DFT results

BaLaNiRuO₆ (space group R3) / DFT-r2SCAN / magnetic moment: 0.00 μB/formula unit
C₁₂H₁₁Cl₃CoN₆ (space group P1̄) / SCAN0 (remark: another spin order may be lower) / magnetic moment: 3.00 μB/formula unit
CoPdCu2N (space group P4/mmm) / r2SCAN+SOC (remark: another spin order may be lower) / magnetic moment: 1.74 μB/formula unit
Cs₂HI₃Cl₂ (space group C2/m) / vdW-DF-cx / magnetic moment: 0.00 μB/formula unit
BaAl₂Se₄ (space group Cccm) / DFT-r2SCAN / magnetic moment: 0.00 μB/formula unit
SrLaC₄ (space group I4₁/amd) / revTPSS / magnetic moment: 0.00 μB/formula unit
CuP2VS6 (space group P2/c) / BEEF-vdW (remark: not the ground state) / magnetic moment: 2.02 μB/formula unit
Pd2TlPb4Bi (space group Cc) / r2SCAN+rVV10 / magnetic moment: 0.00 μB/formula unit
AgCrTe2 (space group R-3m) / DFT-HSE06 (remark: other calculations of this phase find no net moment) / magnetic moment: 3.0 μB/formula unit
CoGe₂ (space group Cmce) / DFT-r2SCAN / magnetic moment: 0.00 μB/formula unit
ZrGe₂N₄ (space group P3̄m1) / r2SCAN+rVV10 / magnetic moment: 0.00 μB/formula unit
Mn2CuPd6 (space group Fmmm) / DFT-PBEsol (remark: other calculations of this phase find no net moment) / magnetic moment: 8.97 μB/formula unit
CsTl(NO₃)₂ (space group P6̄m2) / DFT-r2SCAN / magnetic moment: 0.00 μB/formula unit
NbRuO₄ (space group P2₁/c) / DFT-PBE (remark: other calculations of this phase find no net moment) / magnetic moment: 0.89 μB/formula unit
Na₂BaVTe₄ (space group P4̄2₁c) / DFT-r2SCAN / magnetic moment: 1.00 μB/formula unit
HFeO₂ (space group Pmn2₁) / DFT (LDA) (remark: other calculations of this phase find no net moment) / magnetic moment: 1.0 μB/formula unit
Ba₂BN₂H (space group Cmcm) / r2SCANh / magnetic moment: 0.00 μB/formula unit
EuOs4Si2P2 (space group I4/mmm) / DFT-r2SCAN / magnetic moment: 6.55 μB/formula unit
NbI₂Cl₃ (space group Pmmn) / rev-vdW-DF2 / magnetic moment: 0.00 μB/formula unit
TiNb2WSe8 (space group Pmm2) / r2SCAN+rVV10 (remark: doubtful; another spin order may be lower) / magnetic moment: 1.55 μB/formula unit
Hf2CoNi3Si4 (space group C222) / WC (remark: another spin order may be lower) / magnetic moment: 0.76 μB/formula unit
BaTh₄N₅ (space group P4/nmm) / r2SCAN+rVV10 / magnetic moment: 0.00 μB/formula unit
LaCuF₆ (space group R3̄m) / DFT-r2SCAN (remark: other calculations of this phase find no net moment) / magnetic moment: 2.0 μB/formula unit
NiPt₂Cu₄ (space group R3m) / DFT-r2SCAN (remark: another spin order may be lower) / magnetic moment: 1.25 μB/formula unit